Simulation summary

Calculations on MgPb4 in P-3m1 with r2SCAN+rVV10 yield a volume of the conventional unit cell (5 atoms) of 143.2 Å³.
Calculations on lutetium scandate in R3m with SevenNet-l3i5+D3(BJ) (machine-learned potential) yield a cell volume V (hexagonal axes, 15 atoms) of 195.9 Å³.
With r2SCAN, we obtain for Mg3Zn3Se4O2 in R32 a unit cell volume (hexagonal axes) of 703.4 Å³, a number of atoms in the cell of 36 and a volume per atom of 19.54 Å³.
With r2SCAN, we obtain for K2TeClF5 in P21/c a unit-cell volume (Z = 4) of 707.8 Å³ and a volume per atom of 19.66 Å³.
Calculations on In2AlGa3N6 in Cm with PBE yield a unit cell volume of 309.8 Å³, a number of formula units Z of 2 and a volume per atom of 12.91 Å³.
With rev-vdW-DF2, we obtain for ε-GaTe in P-6m2 a unit cell volume of 245.3 Å³ and a number of formula units Z of 4.
Calculations on Mo4Fe3Si5 in Amm2 with r2SCAN yield a unit cell volume of 295.7 Å³ and a number of formula units Z of 2.
With r2SCAN+U, we obtain for NaMnVF6 in P42nm a unit cell volume (18 atoms) of 230.4 Å³.